Q: What does r2SCAN meta-GGA give for HfZr2N (Immm)?
A: The unit cell volume (8 atoms) is 145.0 Å³.

Task: estimate the optB88-vdW result for W<sub>4</sub>Si<sub>3</sub>Ge<sub>5</sub> (Imm2, No. 44).
Answer: unit cell volume 357.4 Å³ and number of formula units Z 2

Task: estimate the HSE03 result for Au7Co (Fm-3m) (remark: not the ground state).
Answer: cell volume 548.8 Å³ and number of atoms in the cell 32

Q: What does r2SCAN+D3(BJ)-ATM give for wurtzite CdS?
A: The unit cell volume (4 atoms) is 100.4 Å³.

Task: estimate the MACE-MPA-0 (machine-learned potential) result for TaMoRu3Co3 (P4mm, tetragonal).
Answer: unit-cell volume (Z = 1) 106.9 Å³

Task: estimate the DFT (PBEsol) result for Fe<sub>2</sub>CoNi<sub>4</sub> (R3m, No. 160).
Answer: unit-cell volume (hexagonal axes) 222.3 Å³, number of atoms in the cell 21 and volume per atom 10.59 Å³

Task: estimate the SCAN+rVV10 result for In<sub>2</sub>Ti<sub>2</sub>O<sub>7</sub> (C2/m, No. 12).
Answer: unit cell volume (Z = 2) 299.5 Å³

Q: What does DFT (PBEsol) give for Ta5W4Co (P4/mmm)?
A: The conventional cell volume is 160.3 Å³, the number of formula units Z is 1 and the volume per atom is 16.03 Å³.